Computed values

a thermal average over PBEsol's bands (fitted to HSE06's) gives tetragonal TbZnSbO (space group P4/nmm) an electrons' conductivity mass on HSE06's bands of 1.046 mₑ.
a thermal average over PBEsol's bands (fitted to HSE06's, with spin-orbit coupling) gives chalcopyrite ZnGeP2 (space group I-42d) an electrons' conductivity mass on HSE06's bands of 0.386 mₑ.